Tl6Se2S (space group R-3) was studied in HSE06+D3, where its magnetic moment equals 0.00 μB/atom. Within r2SCAN+rVV10, Nd4OS4Cl2 (space group Cmc21) (remark: 4f moments left out) is found to have a magnetic moment of 0.00 μB/atom. Within r2SCAN, Ag6AuSc5(SeO4)12 (space group C2/m) is found to have a magnetic moment of 0.00 μB/atom. Within r2SCAN, Zr10Sn7 (space group P-31m) is found to have a magnetic moment of 0.00 μB/atom. Sr2PbZr3O9 (space group Pnma) was studied in r2SCAN, where its magnetic moment equals 0.00 μB/atom. FeCuO3 (space group R-3) was studied in rVV10+U (remark: doubtful), where its magnetic moment equals 0.00 μB/atom. Within HSE06, Ta2MnPt9 (space group P4/mmm) (on the lattice of Zr2MnPt9) is found to have a magnetic moment of 0.42 μB/atom. MoPt4Se10 (space group C2/m) was studied in r2SCAN+rVV10, where its magnetic moment equals 0.15 μB/atom. Within r2SCAN, SrMnPuO6 (space group P-31c) is found to have a magnetic moment of 0.56 μB/atom. Within r2SCAN+rVV10, C10H15ClCuN2O2S (space group P-1) is found to have a magnetic moment of 0.00 μB/atom. Sr2CdWO6 (space group P21/c) was studied in HSE06, where its magnetic moment equals 0.00 μB/atom. PbGe5O12 (space group P2) was studied in r2SCAN, where its magnetic moment equals 0.00 μB/atom. Sr3WTe5 (space group I4/mcm) was studied in r2SCAN, where its magnetic moment equals 0.00 μB/atom. NbCo3In2 (space group P4/mmm) was studied in r2SCAN, where its magnetic moment equals 0.00 μB/atom. Ni2(SO4)3 (nickelic sulfate) (space group C2/c) was studied in r2SCAN+U, where its magnetic moment equals 0.00 μB/atom. Within r2SCAN+rVV10, ZnPdTeO6 (space group P-31c) is found to have a magnetic moment of 0.00 μB/atom. MnB4 (manganese tetraboride) (space group P42/nmc) was studied in r2SCAN, where its magnetic moment equals 0.20 μB/atom. CuZnP2O7 (space group C2) was studied in HSE06, where its magnetic moment equals 0.09 μB/atom. Within r2SCAN, Fe3SnGe (space group R-3m) is found to have a magnetic moment of 1.43 μB/atom. Within r2SCAN, NbNi15Sb4 (space group P4/mmm) is found to have a magnetic moment of 0.11 μB/atom. ZrVO4 (space group C2/c) was studied in r2SCAN, where its magnetic moment equals 0.00 μB/atom. Within r2SCAN, Rb4RuO5 (space group C2) is found to have a magnetic moment of 0.00 μB/atom. ringwoodite (dimagnesium silicate) was studied in r2SCAN0, where its magnetic moment equals 0.00 μB/atom. Within r2SCAN, Ta5VMo4 (space group P4/mmm) is found to have a magnetic moment of 0.00 μB/atom. Within r2SCAN+U, Ag8Ru8O27 (space group P-4m2) (remark: the magnetic order is undecided) is found to have a magnetic moment of 0.42 μB/atom. CuMoS2 (space group P-3) was studied in r2SCAN+rVV10, where its magnetic moment equals 0.00 μB/atom. Within r2SCAN, Sc4ON (space group Imma) is found to have a magnetic moment of 0.03 μB/atom. Sc2Tl (space group P63/mmc) was studied in r2SCAN, where its magnetic moment equals 0.00 μB/atom. Within r2SCAN+rVV10, ScInTe3 (space group Cmc21) is found to have a magnetic moment of 0.00 μB/atom. Within r2SCAN, Ca3PtIn3Ge2 (space group P-62m) is found to have a magnetic moment of 0.00 μB/atom. Within r2SCAN, Tl-2212 (TBCCO-2212) is found to have a magnetic moment of 0.00 μB/atom. Within r2SCAN+U+rVV10, Na3Tl3MnI8 (space group R-3m) is found to have a magnetic moment of 0.00 μB/atom.